Calculated properties

1. orthorhombic ZrV₂P (Cmcm, #63): r2SCAN hull distance 45 meV per atom, cohesive energy 5.47 eV atom⁻¹, N(E_F) 0.46 per eV per atom, bare electronic specific heat coefficient γ 4.32 mJ/(mol K²), density ρ 6.13 g cm⁻³
2. rhombohedral CaNiPd₃O₈ (R3̄m, #166): r2SCAN+U C_V,m at 50 K 27 J/(mol K), C_V,m at 100 K 78 J/(mol K), C_V,m at 200 K 178 J/(mol K), C_V,m at 298 K 238 J/(mol K), C_V,m at 600 K 299 J/(mol K), C_V,m at 1000 K 315 J/(mol K)
3. (100) orthorhombic HfTi₂C surface (Cmmm, #65), d_slab = 6.9 Å: PBEsol+DMFT Sommerfeld coefficient 12.468 mJ/(mol K²)
4. tetragonal La₂NbPt₃Si₄ (P4̄m2, #115): r2SCAN hull distance 47 meV per atom, cohesive energy 6.07 eV atom⁻¹, N(E_F) 0.37 per eV per atom, bare electronic specific heat coefficient γ 8.7 mJ/(mol K²), density ρ 9.43 g cm⁻³, DFT+SOC formation energy -1.062 eV atom⁻¹
5. orthorhombic Nb₆Cr₅Mn (Immm, #71): r2SCAN hull distance 147 meV per atom, cohesive energy 4.80 eV atom⁻¹, N(E_F) 0.82 per eV per atom, bare electronic specific heat coefficient γ 23.2 mJ/(mol K²), density ρ 8.15 g cm⁻³
6. trigonal Am₃N₂ (P3̄m1, #164): r2SCAN+rVV10 hull distance 0.0 meV per atom, cohesive energy 4.65 eV atom⁻¹, N(E_F) 0.69 per eV per atom, bare electronic specific heat coefficient γ 8.10 mJ/(mol K²), density ρ 12.97 g cm⁻³, DFT+SOC formation energy -1.216 eV atom⁻¹
7. monoclinic HfSi₂N₄ (C2/c, #15): PET-MAD, harmonic, at constant volume, on a structure that the potential relaxed and DFT didn't harmonic vibrational heat capacity at T = 298 K using a machine-learning force field (MLFF) 105.7 J/(mol K)
8. MgAgP (P4/nmm): PET-OMAD-S (machine-learned potential) entropy (298.15 K) 104.31 J/(mol K)
9. tetragonal KMnAs (P4/nmm, #129): r2SCAN+rVV10 C_V,m at 50 K 24.3 J/(mol K), C_V,m at 100 K 52.2 J/(mol K), C_V,m at 200 K 67.8 J/(mol K), C_V,m at 298 K 71.7 J/(mol K), C_V,m at 600 K 74.1 J/(mol K), C_V,m at 1000 K 74.4 J/(mol K)
10. A15 Mo3Sn (Pm-3n): PBEsol+DMFT Sommerfeld coefficient 6.428 mJ/(mol K²)
11. Mg24Zr5 (I-43m): r2SCAN hull distance 52 meV per atom, cohesive energy 2.35 eV atom⁻¹, N(E_F) 0.48 per eV per atom, bare electronic specific heat coefficient γ 33.1 mJ/(mol K²), density ρ 2.67 g cm⁻³
12. amorphous Si55Ge45 oxide: r2SCAN+rVV10 (remark: a learned potential made the glass; the cells have voids) S_vib(300 K) 1.98 k_B per atom, zero-point energy per atom 93.3 meV per atom
13. rhombohedral TiAlN₂ (R3̄m, #166): PBEsol+DMFT Sommerfeld coefficient 3.800 mJ/(mol K²)
14. orthorhombic HfTiZr₂N (Pmmm, #47): PBEsol+DMFT Sommerfeld coefficient 12.330 mJ/(mol K²)
15. Sn8Te4Se3S (R-3m): r2SCAN+rVV10 hull distance 38 meV per atom, cohesive energy 3.41 eV atom⁻¹, N(E_F) 0.007 per eV per atom, bare electronic specific heat coefficient γ 0.27 mJ/(mol K²), density ρ 6.24 g cm⁻³, DFT+SOC formation energy -0.336 eV atom⁻¹
16. a-Si₀.₃₄Nb₀.₃₃Ta₀.₂₈Pb₀.₀₅O₂.₂₅₅: r2SCAN+rVV10 (remark: a learned potential made the glass) S_vib(300 K) 2.26 k_B per atom, zero-point energy per atom 81.1 meV per atom
17. trigonal LaTiSbO₆ (P312, #149): PBEsol, harmonic ratio of upper to lower edge frequency of the lowest phonon band gap (PBEsol, 1 if no gap) 1.05, phonon zero-point energy (ZPE) with the PBEsol functional 65.2 meV per atom, vibrational contribution to the entropy at T = 298 K from DFT-PBEsol 182.7 J/(mol K)
18. tetragonal MgMnAu₄ (P4/mmm, #123): r2SCAN hull distance 9 meV per atom, cohesive energy 3.49 eV atom⁻¹, N(E_F) 0.31 per eV per atom, bare electronic specific heat coefficient γ 4.38 mJ/(mol K²), density ρ 13.97 g cm⁻³, DFT+SOC formation energy -0.388 eV atom⁻¹
19. hexagonal TiNi₃Si₂ (P6̄m2, #187), cell parameters taken from VNi₃Si₂: PBEsol+DMFT Sommerfeld coefficient 17.988 mJ/(mol K²)
20. monoclinic Ca₈Fe₃N₈ (C2/m, #12): r2SCAN hull distance 7 meV per atom, cohesive energy 4.55 eV atom⁻¹, N(E_F) 0.12 per eV per atom, bare electronic specific heat coefficient γ 5.5 mJ/(mol K²), density ρ 3.32 g cm⁻³
21. rhombohedral Hf₄SnS₈ (R3̄m, #166): r2SCAN hull distance 108 meV per atom, cohesive energy 5.58 eV atom⁻¹, N(E_F) 0.35 per eV per atom, bare electronic specific heat coefficient γ 10.5 mJ/(mol K²), density ρ 5.84 g cm⁻³, DFT+SOC formation energy -1.552 eV atom⁻¹
22. ScCo4Si2 (P42/mnm): r2SCAN hull distance 61 meV per atom, cohesive energy 5.06 eV atom⁻¹, N(E_F) 0.66 per eV per atom, bare electronic specific heat coefficient γ 10.92 mJ/(mol K²), density ρ 6.35 g cm⁻³
23. Y8SiTe4S3 (R-3m): r2SCAN+rVV10 hull distance 20 meV per atom, cohesive energy 5.49 eV atom⁻¹, N(E_F) 0.40 per eV per atom, bare electronic specific heat coefficient γ 15.0 mJ/(mol K²), density ρ 5.51 g cm⁻³, DFT+SOC formation energy -1.806 eV atom⁻¹
24. tetragonal Pd₂TaAl (P4/mmm, #123): r2SCAN hull distance 64 meV per atom, cohesive energy 5.52 eV atom⁻¹, N(E_F) 0.55 per eV per atom, bare electronic specific heat coefficient γ 5.20 mJ/(mol K²), density ρ 11.6 g cm⁻³, DFT+SOC formation energy -0.583 eV atom⁻¹
25. orthorhombic Ba₄Au₃Sn (Pmm2, #25): r2SCAN hull distance 56 meV per atom, cohesive energy 3.46 eV atom⁻¹, N(E_F) 0.65 per eV per atom, bare electronic specific heat coefficient γ 12.24 mJ/(mol K²), density ρ 7.40 g cm⁻³, DFT+SOC formation energy -0.744 eV atom⁻¹
26. tetragonal CdHg₃Te₄ (I4̄2m, #121): PBEsol wavenumber of the lowest-lying optical phonon at the Brillouin zone centre (negative if imaginary) 21.67 cm-1, linear CTE α_avg (300 K) 4.852 ppm/K, average Grüneisen parameter at room temperature 0.517, heat capacity C_p at room temperature 196.16 J/(mol K), entropy (298.15 K) 415.52 J/(mol K)
27. triclinic MoNOF₇ (P1, #1): r2SCAN+rVV10, harmonic, at constant volume lattice specific heat at 298 K in the harmonic approximation (r2SCAN) 195 J/(mol K)
28. monoclinic HfNi₃P₂ (C2/m, #12): r2SCAN hull distance 27 meV per atom, cohesive energy 5.37 eV atom⁻¹, N(E_F) 0.45 per eV per atom, bare electronic specific heat coefficient γ 6.36 mJ/(mol K²), density ρ 9.31 g cm⁻³, DFT+SOC formation energy -0.848 eV atom⁻¹
29. monoclinic Y₃Zr₂N₄ (C2/m, #12): r2SCAN, harmonic ratio of upper to lower edge energy of the lowest-energy phonon gap with the r2SCAN meta-GGA (taken as 1 if gapless) 1.23, zero-point energy (r2SCAN) 54.5 meV per atom, S_vib(298 K, r2SCAN) 193.5 J/(mol K)
30. tetragonal CoRh₂Pt (I4̄m2, #119): PBEsol+DMFT Sommerfeld coefficient 37.856 mJ/(mol K²)
31. cubic TiCo (Pm3̄m, #221): PBEsol+DMFT Sommerfeld coefficient 9.536 mJ/(mol K²)
32. α-WB (I4₁/amd, #141): r2SCAN hull distance 0.0 meV per atom, cohesive energy 7.46 eV atom⁻¹, N(E_F) 0.28 per eV per atom, bare electronic specific heat coefficient γ 1.32 mJ/(mol K²), density ρ 15.63 g cm⁻³, DFT+SOC formation energy -0.356 eV atom⁻¹ [observed: cohesive energy 7.73 eV per atom (tetragonal, atomization energy from thermochemical data at 298 K), Sommerfeld coefficient 2.12 mJ/(mol K²), density 15.2 g/cm³ (298 K), formation enthalpy -17 kcal/mol (298 K)]